First-principles data

La3NiRh2In2Sn in No. 38; r²SCAN; Fermi-level density of states g(EF) in the presence of SOC 0.60 per eV per atom